Simulation summary

Within r²SCAN+rVV10, NaAlI4 (sodium tetraiodoaluminate) [Pnma] is found to have an entropy of lattice vibrations at 50 K of 81.0 J/(mol K), an entropy of lattice vibrations at 100 K of 152.4 J/(mol K), an entropy of lattice vibrations at 200 K of 241.2 J/(mol K), an entropy of lattice vibrations at 298 K of 297.0 J/(mol K), an entropy of lattice vibrations at 600 K of 399.0 J/(mol K) and an entropy of lattice vibrations at 1000 K of 475.2 J/(mol K).
Within PBEsol, harmonic, at constant volume, orthorhombic calcium titanate (CaTiO3) [Pnma] is found to have a constant-volume heat capacity at 298 K (PBEsol, harmonic approximation) of 98.5 J/(mol K). Measurements on CaTiO3 (Pnma) find a heat capacity of 97.709 J/(mol K) (perovskite, 298 K).
Within r²SCAN, the barium manganese nitride Ba3MnN3 [P63/m] is found to have an energy above the hull (EAH) of 0.0 meV atom⁻¹, a cohesive energy (E_coh) of 4.21 eV/atom, a Fermi-level density of states of 0.33 per eV per atom, a γ_band of 5.53 mJ/(mol K²) and a D_calc of 5.31 g cm⁻³.
Within r²SCAN, NiPd2Sn [P4/mmm] is found to have a direction-averaged CLTE at 300 K of 13.21 10⁻⁶/K, an average Grüneisen parameter at 300 K of 2.552, a constant-pressure heat capacity at 300 K of 99.80 J/(mol K) and an entropy at 298.15 K of 148.36 J/(mol K).
Within r²SCAN, the Ta-Fe-Co compound Ta4FeCo [I422] is found to have an energy above the hull (EAH) of 46 meV atom⁻¹, a cohesive energy (E_coh) of 6.95 eV/atom, a Fermi-level density of states of 0.68 per eV per atom, a γ_band of 9.54 mJ/(mol K²), a D_calc of 14.9 g cm⁻³ and a spin-orbit-corrected formation energy per atom of -0.091 eV/atom.
CoNi4Al5 [P3m1] (at 4 GPa) was studied in PBEsol+DMFT, where its linear specific heat coefficient γ equals 21.99 mJ/(mol K²).
Within PBEsol+DMFT, the Co-Au-Sn compound Co2AuSn4 [R-3m] is found to have a linear specific heat coefficient γ of 10.570 mJ/(mol K²).
the Hf-Pd-Ni-Al compound HfPdNiAl [F-43m] was studied in PBEsol+DMFT, where its linear specific heat coefficient γ equals 6.888 mJ/(mol K²).
Within r²SCAN+rVV10, Ba6FGe2N [Fm-3m] is found to have an energy above the hull (EAH) of 48 meV atom⁻¹, a cohesive energy (E_coh) of 3.90 eV/atom, a Fermi-level density of states of 0.02 per eV per atom, a γ_band of 0.5 mJ/(mol K²) and a D_calc of 5.29 g cm⁻³.
the scandium magnesium sulfide Sc2MgS [R-3m] was studied in r²SCAN, where its energy above the hull (EAH) equals 37 meV atom⁻¹, its cohesive energy (E_coh) equals 4.22 eV/atom, its Fermi-level density of states equals 0.70 per eV per atom, its γ_band equals 6.60 mJ/(mol K²) and its D_calc equals 2.82 g cm⁻³.
Within PET-MAD, harmonic, at constant volume, on a structure that the potential relaxed and DFT didn't, HfZr2N4 [Pnma] is found to have a harmonic heat capacity at 298 K by a learned potential of 130.9 J/(mol K).
Within r²SCAN, Ca3NiIn3Sn2 [P-62m] is found to have an energy above the hull (EAH) of 43 meV atom⁻¹, a cohesive energy (E_coh) of 3.27 eV/atom, a Fermi-level density of states of 0.27 per eV per atom, a γ_band of 5.85 mJ/(mol K²), a D_calc of 5.68 g cm⁻³ and a spin-orbit-corrected formation energy per atom of -0.541 eV/atom.